DFT results

Within r2SCAN+rVV10, PdCd3 [Pm-3m] is found to have a cell volume of 73.50 Å³ and a number of formula units Z of 1.
Within r²SCAN, Ca4Al4Si4H3 [P3m1] is found to have a cell volume V of 276.3 Å³ and a number of atoms in the cell of 15.
Within r²SCAN, NaAlSi₂O₆ [P4̄, #81] is found to have a conventional cell volume of 284.2 Å³ and a number of formula units Z of 2.
Within vdW-DF-C09, Hg₄S₂SeTe [Amm2, #38] is found to have a unit cell volume of 445.7 Å³ and a number of formula units Z of 2.
Mg₂In₆N [Fm3̄m, #225] was studied in HSE06, where its volume of the unit cell (36 atoms) equals 855.0 Å³.
Within Tersoff (force field), Ge₃Si [P4̄m2, #115] is found to have a cell volume (4 atoms) of 87.74 Å³.
Within LDA, carbon ditelluride [R3̄m, #166] is found to have a cell volume (hexagonal axes) of 268.9 Å³, a number of atoms in the cell of 9 and a volume per atom of 29.88 Å³.
Within PET-MAD-S 1.6 (machine-learned potential), Ti4Al2CN [P-3m1] is found to have a unit cell volume of 108.2 Å³ and a number of formula units Z of 1.
Within r²SCAN, ScIn₂ [I4₁/amd, #141] is found to have a unit cell volume of 542.9 Å³ and a number of atoms in the cell of 24.
Ge₅SiN₈ [R3̄m, #166] was studied in PBE, where its cell volume (hexagonal axes, 42 atoms) equals 417.6 Å³ and its volume per atom equals 9.943 Å³.
Ti₂Zn₃Rh₃ [R3̄m, #166] was studied in PET-OMat-S (machine-learned potential), where its cell volume (hexagonal axes, 24 atoms) equals 347.1 Å³ and its volume per atom equals 14.46 Å³.
Within r2SCAN+rVV10, Li2PdSb [F-43m] is found to have a volume of the unit cell of 252.0 Å³ and a number of formula units Z of 4.